{"formula": "monoclinic Cl2FGeTl", "sg": "No. 11", "xc": "r2SCAN+rVV10", "electron density-of-states effective mass [m_e]": 1.1, "effective density of states at the conduction band edge at room temperature [cm^-3]": 3.1e+19, "ΔE to next CB [eV]": 0.58, "hole eff. mass [m_e]": 2.9, "density-of-states mass md* for holes [m_e]": 4.9, "effective density of states in the valence band at room temperature [cm^-3]": 2.8e+20}
{"formula": "orthorhombic CsF4Gd", "sg": "No. 63", "xc": "DFT-HSE06", "calculated minimum direct band gap [eV]": 8.16}
{"formula": "NiIr2Pd", "sg": "R-3m", "xc": "DFT-r2SCAN", "ρ × λ (worst axis) [×10⁻¹⁶ Ω m²]": 5.82, "transport spin polarization [%]": 3}
{"formula": "monoclinic Ag3LaP2S8", "sg": "No. 15", "case": "Ag(i) defect, growth conditions giving the lowest defect formation energy", "xc": "r2SCAN with HSE06 band edges", "formation energy E_f of the defect with charge +1 for a Fermi level at the top of the valence band [eV]": -0.69, "formation energy E_f of the defect with charge 0 for a Fermi level at the top of the valence band [eV]": 1.47}
{"formula": "rhombohedral Al4Ge2PtY", "sg": "No. 166", "xc": "DFT-r2SCAN", "C11 [GPa]": 187, "C12 [GPa]": 63.8, "C13 [GPa]": 47.5, "C33 [GPa]": 173, "C44 [GPa]": 56.1, "C14 [GPa]": 11.4}
{"formula": "tetragonal BiCaIO2", "sg": "No. 107", "xc": "DFT-r2SCAN", "volume per atom [Å³ per atom]": 21.6}
{"formula": "monoclinic MgRh2Y2", "sg": "No. 15", "xc": "DFT-r2SCAN", "absorption cross section per particle volume (C_abs/V) for a small sphere immersed in water, 400 to 700 nm [μm²/μm³]": 15, "absorption cross section per particle volume (C_abs/V) for a small sphere immersed in water, 700 to 1350 nm [μm²/μm³]": 5.9}
{"formula": "monoclinic Br8CaRa2Sr", "sg": "No. 12", "xc": "SG4", "remark": "doubtful", "directional harmonic mean hole mass ⟨1/mh*⟩⁻¹ [m_e]": 1.103}
{"formula": "Ga2SiS5", "sg": "P1", "xc": "r2SCAN+rVV10", "calculated density [g/cm³]": 3.21, "energy relative to competing phases [meV atom⁻¹]": 13, "E_coh [eV/atom]": 4.06}
{"formula": "orthorhombic B3NiSc", "sg": "No. 63", "xc": "DFT-r2SCAN", "nearest-neighbour B–B distance [Å]": 1.77, "nearest-neighbour Ni–B distance [Å]": 2.01, "nearest-neighbour Sc–B distance [Å]": 2.45}
{"formula": "orthorhombic Ga4La3Pd4", "sg": "No. 71", "xc": "DFT-r2SCAN", "ρ × λ (worst axis) [×10⁻¹⁶ Ω m²]": 22.0}
{"formula": "Li5AlO4", "sg": "Pbca", "xc": "r2SCAN shifted to the HSE06 gap", "na(589 nm)": 1.62, "refractive index nb at 589 nm": 1.61, "index of refraction along c at a wavelength of 589 nm": 1.62}
{"formula": "TaCuRb₂Se₄", "sg": "Fddd", "case": "Dy on the Cu site", "xc": "r2SCAN+rVV10 with HSE06 band edges", "number of unpaired electrons outside 4f shells in charge state +2": 0.00, "number of unpaired electrons outside 4f shells in charge state +1": 1, "number of unpaired electrons outside 4f shells in charge state -1": 1}
{"formula": "triclinic C5H9ClI5N5O", "sg": "No. 2", "xc": "r2SCAN+rVV10", "mean C Bader volume [Å^3]": 7.4, "mean H Bader volume [Å^3]": 3.2, "mean O Bader volume [Å^3]": 18.8, "mean N Bader volume [Å^3]": 15.0, "mean I Bader volume [Å^3]": 45.7, "mean Cl Bader volume [Å^3]": 36.1}
{"formula": "tetragonal AgLiO4Sr2", "sg": "No. 123", "xc": "DFT-r2SCAN", "electron density-of-states effective mass [m_e]": 1.4, "effective density of states at the conduction band edge at room temperature [cm^-3]": 4.2e+19, "ΔE to next CB [eV]": 4.22, "hole eff. mass [m_e]": 1.4, "density-of-states mass md* for holes [m_e]": 2.1, "effective density of states in the valence band at room temperature [cm^-3]": 7.8e+19}
{"formula": "largely disordered Ca3Nb electrode on a-Al2O3, interfacial oxygen 4.5 nm⁻²", "xc": "r2SCAN with HSE06 band edges", "remark": "a learned potential made the glass; doubtful", "Schottky barrier to the valence band [eV]": 5.316}